First-principles data

With r2SCAN + spin-orbit coupling, we obtain for p-type transport in BrCl (bromine monochloride) [Cmcm] a S (600 K, doping 1e+18 cm⁻³) of 731 uV/K, a S (600 K, doping 1e+19 cm⁻³) of 533 uV/K, a S (600 K, doping 1e+20 cm⁻³) of 336 uV/K and a S (600 K, doping 1e+21 cm⁻³) of 158 uV/K.

Calculations on electron carriers in LaTiTaO6 [C2] with r2SCAN + spin-orbit coupling (remark: The electrons are so heavy that they may hop rather than move in bands, which the calculation assumes) yield a S (600 K, doping 1e+18 cm⁻³) of -814 uV/K, a S (600 K, doping 1e+19 cm⁻³) of -615 uV/K, a S (600 K, doping 1e+20 cm⁻³) of -417 uV/K and a S (600 K, doping 1e+21 cm⁻³) of -221 uV/K.

Calculations on p-type transport in layered lithium cobalt oxide [R-3m] with HSE06 + spin-orbit coupling yield a S (600 K, doping 1e+18 cm⁻³) of 841 uV/K, a S (600 K, doping 1e+19 cm⁻³) of 643 uV/K, a S (600 K, doping 1e+20 cm⁻³) of 445 uV/K and a S (600 K, doping 1e+21 cm⁻³) of 246 uV/K.

Calculations on electron carriers in Ba2ScO3F [I4mm] with r2SCAN + spin-orbit coupling yield a S (600 K, doping 1e+18 cm⁻³) of -510 uV/K, a S (600 K, doping 1e+19 cm⁻³) of -314 uV/K, a S (600 K, doping 1e+20 cm⁻³) of -136 uV/K and a S (600 K, doping 1e+21 cm⁻³) of -50 uV/K.

Calculations on electron carriers in ZnInGeAs3 [Cm] with HSE06 + spin-orbit coupling yield a S (600 K, doping 1e+18 cm⁻³) of -257 uV/K, a S (600 K, doping 1e+19 cm⁻³) of -189 uV/K and a S (600 K, doping 1e+20 cm⁻³) of -108 uV/K.

With r2SCAN + spin-orbit coupling, we obtain for electron carriers in alpha-zinc borate phosphate a S (600 K, doping 1e+18 cm⁻³) of -479 uV/K, a S (600 K, doping 1e+19 cm⁻³) of -284 uV/K and a S (600 K, doping 1e+20 cm⁻³) of -114 uV/K.

Calculations on electron carriers in Zn2VN3 [Cmc21] with HSE06 + spin-orbit coupling yield a S (600 K, doping 1e+18 cm⁻³) of -559 uV/K, a S (600 K, doping 1e+19 cm⁻³) of -362 uV/K, a S (600 K, doping 1e+20 cm⁻³) of -178 uV/K and a S (600 K, doping 1e+21 cm⁻³) of -60 uV/K.

Calculations on p-type transport in PrCoAl4 [Pmma] with r2SCAN + spin-orbit coupling (remark: The undoped crystal's own electrons and holes change the coefficient by 10 μV/K or more up to 10²¹ per cm³ at 300 K, up to 10²¹ at 600 K and up to 10²¹ at 900 K, and the second set's often at heavier doping and lower temperature too. Those values, of which some even have their sign reversed, hang on the overlap, and on giving electrons and holes the same relaxation time. In the DFT code and without spin-orbit coupling, HSE06 gives these bands no gap) yield a S (600 K, doping 1e+18 cm⁻³) of -10 uV/K, a S (600 K, doping 1e+19 cm⁻³) of -10 uV/K, a S (600 K, doping 1e+20 cm⁻³) of -8 uV/K and a S (600 K, doping 1e+21 cm⁻³) of 12 uV/K.

Calculations on holes in SrAg2SiSe4 [I222] with r2SCAN + spin-orbit coupling (remark: The undoped crystal's own electrons and holes change the coefficient by 10 μV/K or more up to 10¹⁸ per cm³ at 900 K, and the second set's often at heavier doping and lower temperature too. Those values hang on the gap, and on giving electrons and holes the same relaxation time. r2SCAN usually makes a gap too narrow. HSE06 gives these bands a gap of 0.97 eV) yield a S (600 K, doping 1e+18 cm⁻³) of 448 uV/K, a S (600 K, doping 1e+19 cm⁻³) of 264 uV/K and a S (600 K, doping 1e+20 cm⁻³) of 101 uV/K.

With HSE06 + spin-orbit coupling, we obtain for electron carriers in pyrite-type ruthenium disulfide a S (600 K, doping 1e+18 cm⁻³) of -460 uV/K, a S (600 K, doping 1e+19 cm⁻³) of -266 uV/K and a S (600 K, doping 1e+20 cm⁻³) of -102 uV/K.

Calculations on electrons in In5S5Br [Pmn21] with HSE06 + spin-orbit coupling yield a S (600 K, doping 1e+18 cm⁻³) of -596 uV/K, a S (600 K, doping 1e+19 cm⁻³) of -398 uV/K, a S (600 K, doping 1e+20 cm⁻³) of -204 uV/K and a S (600 K, doping 1e+21 cm⁻³) of -46 uV/K.

With HSE06 + spin-orbit coupling, we obtain for p-type transport in Ba2Lu2O5 [Ima2] a S (600 K, doping 1e+18 cm⁻³) of 624 uV/K, a S (600 K, doping 1e+19 cm⁻³) of 426 uV/K, a S (600 K, doping 1e+20 cm⁻³) of 234 uV/K and a S (600 K, doping 1e+21 cm⁻³) of 92 uV/K.